{"formula": "Cs1 H2 Rb1", "sg": "No. 123", "xc": "PBEsol", "static relative permittivity": 11}
{"formula": "Co2 O5 Rb1 Y1", "sg": "No. 123", "xc": "r2SCAN+U+rVV10", "volumetric mass density [g/cm3]": 5.57}
{"formula": "C2 Si1 Ta1", "sg": "No. 156", "xc": "r2SCAN", "formation energy [eV/atom]": 0.0}
{"formula": "Ni3ZnC", "sg": "Pm-3m", "xc": "r2SCAN", "volumetric mass density [g/cm3]": 8.10, "E_coh [eV/atom]": 4.66, "density of states at the Fermi level [per eV per atom]": 0.89}
{"formula": "Ba3 O8 Ta1 V1", "sg": "No. 160", "xc": "r2SCAN", "cell volume per atom [Å^3/atom]": 17}
{"formula": "SrIrSi3", "sg": "I4mm", "xc": "PET-OMat", "thermal pressure coefficient at 300 K from a machine-learning potential [MPa/K]": 2.72}
{"formula": "Cl3 In1 Te2 Zn2", "sg": "No. 5", "xc": "r2SCAN", "volumetric mass density [g/cm3]": 4.04, "energy above the convex hull of competing phases [meV atom⁻¹]": 38, "E_coh [eV/atom]": 2.68}
{"formula": "Ga18In18N36:Sr (4 nm thick)", "xc": "HSE06 with charge correction, with the valence edge from PBE+U shifted to HSE06", "defect level (VBM = 0) [eV]": 0.8215}